r²SCAN predicts that a (001)-oriented InSc2N surface [Cmcm] (4.5 Å film) has a specific surface energy of 1.12 J/m^2.
EAM (force field) gives the (100) surface of Co2Pt2Ni7 [C2/m] (11.4 Å film) a specific surface energy of 2.52 J/m^2.
r²SCAN gives a (130)-oriented Sc2CeS4 surface [Cmcm] a specific surface energy of 0.64 J/m^2.
r²SCAN gives a (112)-oriented MnCs3Br5 surface [I4/mcm] a specific surface energy of 0.17 J/m^2.
r²SCAN+rVV10 gives a (012)-oriented GaInAsP surface [I212121] a specific surface energy of 0.83 J/m^2.
HSE06 gives a (010)-oriented VTi2Si2Ge surface [Cmmm] (4.3 Å film) (remark: doubtful: it includes the strain energy of another functional's geometry) a specific surface energy of 1.12 J/m^2.
r²SCAN gives a (001)-oriented CaGe surface [Cmcm] (top layer a half layer of CaGe, then CaGe) a specific surface energy of 0.83 J/m^2.
r²SCAN+rVV10 gives a (11-20)-oriented RhLa2As2 surface [P63/mmc] (8.5 Å film) a specific surface energy of 1.34 J/m^2.
MACE-MPA-0 (machine-learned potential) predicts that a (11-20)-oriented Al2GaAs3 surface [P3m1] (8.0 Å film) has a specific surface energy of 0.62 J/m^2.
r²SCAN gives a (110)-oriented TlAuTi surface [F-43m] a specific surface energy of 1.40 J/m^2.
PBEsol predicts that a (101)-oriented RhLaBa2 surface [P4/nmm] (8.0 Å film) has a specific surface energy of 0.62 J/m^2.
r²SCAN gives the (103) surface of FeCuZn [P4/nmm] a specific surface energy of 1.72 J/m^2.
r²SCAN predicts that a (102)-oriented Al2HgSiP4 surface [I-42m] has a specific surface energy of 0.90 J/m^2.
r²SCAN predicts that a (101)-oriented Ga2CuNb surface [P4/mmm] has a specific surface energy of 1.86 J/m^2.
r²SCAN gives a (100)-oriented BaLiN surface [Pnma] a specific surface energy of 0.35 J/m^2.
r²SCAN predicts that the (102) surface of CaMgGe [Pnma] has a specific surface energy of 0.94 J/m^2.